With PET-MAD-S 1.6 (machine-learned potential), we obtain for MoHfN2 [P-6m2] a cell volume V of 50.32 Å³, a number of atoms in the cell of 4 and a volume per atom of 12.58 Å³.

With PET-OMat-S (machine-learned potential), we obtain for Ga4N3P [P3m1] a cell volume V (8 atoms) of 109.7 Å³.

Calculations on Cd3Se2S [Cc] with r2SCAN+rVV10 yield a cell volume V of 653.0 Å³ and a number of atoms in the cell of 24.

With r2SCANh, we obtain for CrZn7Hg8O16 [R-3m] a cell volume V (hexagonal axes) of 1272 Å³ and a number of atoms in the cell of 96.

Calculations on La2S2Te [Immm] with r2SCAN yield a cell volume V (10 atoms) of 362.1 Å³.

With r2SCAN, we obtain for Zr13Mg4O30 [P-1] a cell volume V of 550.8 Å³ and a number of atoms in the cell of 47.

Calculations on InP [Cmc21] with r2SCAN yield a cell volume V (Z = 4) of 206.1 Å³ and a volume per atom of 25.76 Å³.

With PBEsol, we obtain for fcc Rh a cell volume V (4 atoms) of 54.75 Å³ and a volume per atom of 13.69 Å³.

With r2SCAN, we obtain for Al5GaZr2 [Immm] a cell volume V of 274.1 Å³, a number of formula units Z of 2 and a volume per atom of 17.13 Å³.

Calculations on Ge2As2Te5 [P-3m1] with rev-vdW-DF2 yield a cell volume V of 248.3 Å³ and a number of formula units Z of 1.

Calculations on YAcNa2S4 [P2/m] with PET-OMat-S (machine-learned potential) yield a cell volume V (Z = 1) of 203.1 Å³.

Calculations on V2MoS6 [P63/mmc] with r2SCAN+rVV10 yield a cell volume V (18 atoms) of 318.2 Å³.

Calculations on FeNbSi [Pnma] with r2SCAN yield a cell volume V (12 atoms) of 166.4 Å³ and a volume per atom of 13.87 Å³.

With HSE06, we obtain for Bi4Se3O4 [Amm2] a cell volume V of 433.4 Å³ and a number of formula units Z of 2.

Calculations on SnNi [Pmmn] with HSE06 yield a cell volume V (Z = 2) of 65.62 Å³.

Calculations on EuSrSi2N4 [I-4] with r2SCAN yield a cell volume V (16 atoms) of 208.5 Å³.

With HSE06+D3, we obtain for wurtzite CuH a cell volume V (4 atoms) of 30.40 Å³.

With PET-OMAD-S (machine-learned potential), we obtain for SnSi2O6 [C2] a cell volume V (18 atoms) of 255.2 Å³ and a volume per atom of 14.18 Å³.

With r2SCAN, we obtain for Co2SrH7 [Cmmm] a cell volume V (20 atoms) of 162.6 Å³.

Calculations on BiGa31As8P24 [R3m] with r2SCANh yield a cell volume V (hexagonal axes) of 4045 Å³ and a number of atoms in the cell of 192.

With HSE06, we obtain for BaMgBi2O5 [Immm] a cell volume V of 266.9 Å³, a number of formula units Z of 2 and a volume per atom of 14.83 Å³.

With PET-OMat-S (machine-learned potential), we obtain for CoIrTi6 [I4/mmm] a cell volume V (16 atoms) of 249.3 Å³.

Calculations on C6H8N2Se2 [P21/c] with rVV10 yield a cell volume V (Z = 2) of 414.4 Å³ and a volume per atom of 11.51 Å³.

Calculations on zinc-blende ZnS [F-43m] with PET-MAD-S 1.6 (machine-learned potential) yield a cell volume V of 156.7 Å³ and a number of formula units Z of 4.